Computed values

1. α-CdCrO4: r2SCAN+rVV10 density 4.52 g/cm³, energy above competing phases -96 meV/atom, cohesive energy 4.48 eV/atom; vs lab value: density 4.42 g/cm³
2. MoCoNiCu (I-4m2): EAM (force field) lowest optical phonon at the zone centre (negative if imaginary) 139.4 cm⁻¹
3. Mn1 O6 Pb1 Te1 (P312): r²SCAN net moment 0.0 μB/atom
4. GeC, sheet, two layers, turned 180°, C over Ge: rev-vdW-DF2 binding energy of the two layers 0.293 J/m²
5. Bi1 Hg1 Li6 (R-3m): r2SCAN+rVV10 share of sunlight that a flat surface absorbs 44 %, plasmonic quality −ε1/ε2 at 555 nm 0.00, reflectance at 555 nm 23 %, transmittance of daylight through a film 10 nm thick 59 %, contrast of the reflectance between polarisations at 555 nm 9 points, ratio of the second-greatest to the greatest of the three principal plasma energies 0.99
6. Cl3 Cr1 Cs1 (P3121): r2SCAN+U density 3.64 g/cm³, energy above competing phases 21 meV/atom
7. hexagonal LiIO3: GGA-PBEsol (remark: without LO-TO splitting) top optical phonon 777 cm-1; vs lab value: highest zone-centre phonon 848 cm⁻¹ (single crystal, E1 polar mode, Raman)
8. Ge2 O12 Ti1 Zr3 (C2): r²SCAN net moment 0.0 μB/atom
9. Al4 As1 P3 (P-4m2): GGA-PBEsol mean electron mass 0.30 m_e
10. Na2CoCl4 (Pnma): r2SCAN+U computed least direct gap 3.68 eV
11. CaF2-type PtGa2: r²SCAN net moment 0.0 μB/atom
12. Ac1 O1 P1 Zn1 (P4/nmm): r²SCAN net moment 0.0 μB/atom
13. Au1 Ca4 In3 (Im-3m): GGA-PBEsol energy of formation -0.5 eV/atom
14. Cd1 F4 V1 (Cmmm), start: HSE06: G0W0@HSE06 band gap by G0W0 from HSE06 3.63 eV, least direct gap within one spin by G0W0 from HSE06 3.63 eV, splitting of the conduction edge between the spins by G0W0 from HSE06 0.20 eV, splitting of the valence edge between the spins by G0W0 from HSE06 5.36 eV
15. Li3 Na1 O12 V4 (C2): PBE+U largest spin moment on one atom 0.000 μB
16. Mg2BeAsN (P4/mmm): r²SCAN energy of formation -0.7 eV/atom
17. Nb4TcSb (P3m1): linear response in r2SCAN electron-phonon coupling λ in r2SCAN 0.59
18. KLaS2 (R-3m), +4.5% biaxial strain in the (0001) plane, other dimensions held: PET-OMAD-S (machine-learned potential) (remark: without LO-TO splitting) top optical phonon 192 cm-1
19. Sr2PdAg3 (Cm): phonons alone in PBEsol, at 300 K mean free path of electrons at 300 K 16.8 nm
20. KTi3Bi3Te (Fmmm): r²SCAN spin polarisation of the current, negative for the minority spin 0.0 %, lowest plasma frequency of any direction 0.34 eV, highest plasma frequency of any direction 2.96 eV, resistivity times mean free path 34.7 10⁻¹⁶ Ω m², resistivity times mean free path, along the best axis 23.2 10⁻¹⁶ Ω m², root-mean-square Fermi velocity 3.80 10⁵ m/s
21. CaIn2Te (I4/mmm), wavelength: 633, thickness: 10: PBEsol, for the best-conducting or the mean polarisation energy of the lowest plasmon for the best-conducting or the mean polarisation 12.37 eV
22. F1 Nb3 O7 (Cmm2): r2SCAN with independent particles and HSE06's gap, at long wavelengths long-wave birefringence by independent particles 0.115, long-wave refractive index by independent particles 2.10
23. As7 Cs3 (P21/m): r2SCAN+rVV10 density 4.07 g/cm³, energy above competing phases 38 meV/atom, cohesive energy 2.84 eV/atom
24. Br6 Rb2 Zr1 (Fm-3m): r2SCAN, of the electrons alone, at long wavelengths birefringence 0.000, refractive index 1.848
25. Y2AsO3F3 (P-1): r2SCAN+D4 energy of formation -3.5 eV/atom
26. Mg1 Nb2 O4 (Pmma): r²SCAN net moment 0.0 μB/atom
27. S4 Ta1 Zr1 (P2/m), 2D sheet, 1 layer: PBE+D3(BJ) cleavage energy 0.5 J/m2
28. rock salt PbSe, at 6 GPa: GGA-PBE longitudinal speed of sound in a polycrystal 3.625 km/s, transverse speed of sound in a polycrystal 1.929 km/s, elastic Debye temperature 213.8 K; vs lab value: PbSe (Fm-3m) at ambient pressure: longitudinal speed of sound 3200 m/s (300 K, ultrasonic pulse-echo), transverse speed of sound 1750 m/s (300 K, ultrasonic pulse-echo); PbSe (cubic, Fm-3m) at ambient pressure: Debye temperature 138 K (single crystal)
29. HfO2: monoclinic HfO2 with 1 F and 2 H added, and 1 O removed, in charge state +1, structure 8072a8: PBEsol energy from the start -1.25 eV
30. F4 K1 Sm1 (Pnma): r2SCAN0 (remark: 4f levels left out) computed least direct gap 10.91 eV
31. F4 Fe2 Mn1 O2 (Pnnm): r2SCAN+U net moment 0.0 μB/atom
32. Cl13 Re3 (P1): r2SCAN+rVV10 density 4.36 g/cm³, cohesive energy 3.39 eV/atom